Formula & Symmetry & Method & Result \\
\hline
tetragonal La2Nd2H & P4/mmm & r2SCAN+rVV10 & E_above_hull 30 meV/atom; density of states at the Fermi energy 0.98 per eV per atom; unrenormalized Sommerfeld coefficient γ_0 11.55 mJ/(mol K²); crystallographic density D_x 6.61 g/cm^3 \\
trigonal Ni2GaTe3 & P-3m1 & r2SCAN+rVV10 & E_above_hull 95 meV/atom; E_coh 3.60 eV per atom; density of states at the Fermi energy 0.34 per eV per atom; unrenormalized Sommerfeld coefficient γ_0 4.80 mJ/(mol K²); crystallographic density D_x 7.32 g/cm^3; formation enthalpy with spin-orbit coupling -0.205 eV per atom \\
tetragonal La2Co3RhAs4 & P-4m2 & r2SCAN meta-GGA & E_above_hull 72 meV/atom; E_coh 4.73 eV per atom; density of states at the Fermi energy 0.44 per eV per atom; unrenormalized Sommerfeld coefficient γ_0 10.5 mJ/(mol K²); crystallographic density D_x 8.30 g/cm^3 \\
Pt2Cu2Ge & R-3m & r2SCAN meta-GGA & E_above_hull 51 meV/atom; E_coh 4.85 eV per atom; density of states at the Fermi energy 0.19 per eV per atom; unrenormalized Sommerfeld coefficient γ_0 2.30 mJ/(mol K²); crystallographic density D_x 14.27 g/cm^3; formation enthalpy with spin-orbit coupling -0.220 eV per atom \\